r2SCAN+rVV10 shifted to the HSE06 gap run on Rb2TiSb2 (Ibam) finished: index of refraction for a-polarized light (589 nm) = 2.61, refractive index n_b at 589 nm = 2.52, n (E ∥ c, λ = 589 nm) = 4.21
r2SCAN shifted to the HSE06 gap run on SnP2N4 (Cmm2) finished: index of refraction for a-polarized light (589 nm) = 2.28, refractive index n_b at 589 nm = 2.32, n (E ∥ c, λ = 589 nm) = 2.27
r2SCAN shifted to the HSE06 gap run on LiNdTi2O6 (Pmc21) finished: index of refraction for a-polarized light (589 nm) = 2.22, refractive index n_b at 589 nm = 2.29, n (E ∥ c, λ = 589 nm) = 2.19
r2SCAN shifted to the HSE06 gap run on magnesium palladium oxide (Mg2PdO4) (Imma) finished: index of refraction for a-polarized light (589 nm) = 2.21, refractive index n_b at 589 nm = 2.39, n (E ∥ c, λ = 589 nm) = 2.38